Calculated properties

| compound | symmetry | system | experimental value | theory | result |
|---|---|---|---|---|---|
| anatase titanium dioxide | - | (001)-plane biaxial strain: +1% | unstrained TiO2 (anatase, I41/amd): smallest direct gap = 3.5 eV | GW (G0W0 from PBE) | calculated smallest direct gap 3.877 eV |
| C15 TaV2 | Fd-3m | (001)-plane biaxial strain: +1% | - | PBEsol | density of states within about 0.2 eV of the Fermi level 1.289 states/eV per atom; Drude plasma energy (mean over directions) 3.480 eV; Drude plasma energy (in the basal plane) 3.393 eV; Drude plasma energy (along c) 3.647 eV; resistivity times mean free path, ρλ (mean over directions) 8.657 10⁻¹⁶ Ω m²; resistivity times mean free path, ρλ (in the basal plane) 9.186 10⁻¹⁶ Ω m² |
| (NO2)BrF6 | R-3 | - | - | the Bethe-Salpeter equation for an X-ray absorption spectrum (on r2SCAN's bands) | cross-section at the first peak of the N K edge by the Bethe-Salpeter equation 15.385 Mb |
| MnO6Si2Sr | C2 | - | - | r2SCAN+U | energy of formation -3.0 eV per atom |